When ordered TiCl1.5I1.5 in Pm (+1.5% [010] uniaxial strain) is calculated with vdW-DF-cx, the maximum atom-resolved spin moment is 0.001 Bohr magnetons, the elastic strain energy is 0.964 meV/atom and the uniaxial stress (tension positive) is 0.871 GPa.